{"compound": "BiInMg14", "space_group": "P-6m2, hexagonal", "system": "neutral V_{Mg} defect (next to 2 In and 10 Mg), 48-atom host supercell", "method": "r²SCAN", "remark": "doubtful", "near-Fermi-level density of states (DOS, window half-width ≈ 0.4 eV) [states/eV per atom]": 0.369}
{"compound": "gold", "system": "In_{Au} defect, site fraction 1/27", "method": "LDA (VWN)", "remark": "doubtful", "near-Fermi-level density of states (DOS, window half-width ≈ 0.4 eV) [states/eV per atom]": 0.275}
{"compound": "Ca3Mo2O7", "space_group": "I4/mmm, tetragonal", "method": "r²SCAN+rVV10", "near-Fermi-level density of states (DOS, window half-width ≈ 0.4 eV) [states/eV per atom]": 0.386}
{"compound": "NbRu4Ta", "space_group": "P-3m1, trigonal", "method": "HISS", "near-Fermi-level density of states (DOS, window half-width ≈ 0.4 eV) [states/eV per atom]": 0.752}
{"compound": "Ca2Rh", "space_group": "Pnma, orthorhombic", "method": "HSE", "near-Fermi-level density of states (DOS, window half-width ≈ 0.4 eV) [states/eV per atom]": 0.402, "ΔE relative to Fm-3m [meV per atom]": -69.29}
{"compound": "gamma-germanium(II) telluride", "system": "under 4 GPa pressure", "method": "mBEEF", "near-Fermi-level density of states (DOS, window half-width ≈ 0.4 eV) [states/eV per atom]": 0.160}
{"compound": "Ta3NbSe8", "space_group": "R3m", "method": "TM", "remark": "doubtful: the cells may differ in a second way, such as a distortion that only some of them made, so their differences needn't come from the stated change", "near-Fermi-level density of states (DOS, window half-width ≈ 0.4 eV) [states/eV per atom]": 0.629}
{"compound": "CeMnSi", "space_group": "P4/nmm, tetragonal", "system": "Ga_{Si} defect, site fraction 1/8", "method": "r²SCAN", "near-Fermi-level density of states (DOS, window half-width ≈ 0.4 eV) [states/eV per atom]": 1.696}
{"compound": "Au5Al", "space_group": "Pmmn", "method": "GGA-PBEsol", "remark": "doubtful", "near-Fermi-level density of states (DOS, window half-width ≈ 0.4 eV) [states/eV per atom]": 0.267}
{"compound": "C4Hf4Zr", "space_group": "I4/m, tetragonal", "system": "N_{C} defect, site fraction 1/16", "method": "GGA-PBEsol", "near-Fermi-level density of states (DOS, window half-width ≈ 0.4 eV) [states/eV per atom]": 0.290}
{"compound": "AlCoFe7Nb3", "space_group": "P3m1, trigonal", "system": "neutral Al_{Fe} defect (next to 6 Fe), 36-atom host supercell", "method": "r²SCAN", "remark": "not the ground state", "near-Fermi-level density of states (DOS, window half-width ≈ 0.4 eV) [states/eV per atom]": 0.761, "spin polarization near the Fermi level [%]": 18.98, "M_tot per cell [μB]": 46.01, "largest local magnetic moment (spin contribution) [μB]": 2.544}
{"compound": "Al6CuRu2", "space_group": "C2/c, monoclinic", "system": "-0.5% uniaxial deformation along [010]", "method": "OFR2", "near-Fermi-level density of states (DOS, window half-width ≈ 0.4 eV) [states/eV per atom]": 0.474}
{"compound": "Mg2Pt5Sb", "space_group": "Pbam, orthorhombic", "system": "neutral Mg_{Sb} defect, 32-atom host supercell", "method": "GGA-PBEsol", "near-Fermi-level density of states (DOS, window half-width ≈ 0.4 eV) [states/eV per atom]": 0.275}
{"compound": "SiTiZr", "space_group": "P4/nmm, tetragonal", "method": "vdW-DF-cx", "near-Fermi-level density of states (DOS, window half-width ≈ 0.4 eV) [states/eV per atom]": 0.850}
{"compound": "LaYGa2", "space_group": "P4/mmm", "system": "neutral La vacancy, 32-atom cell", "method": "r²SCAN", "near-Fermi-level density of states (DOS, window half-width ≈ 0.4 eV) [states/eV per atom]": 0.539}
{"compound": "Au3Ni4", "space_group": "C2/m, monoclinic", "system": "without spin polarization", "method": "r²SCAN", "near-Fermi-level density of states (DOS, window half-width ≈ 0.4 eV) [states/eV per atom]": 1.821, "E − E(FM start) [meV per Ni atom]": 64.22}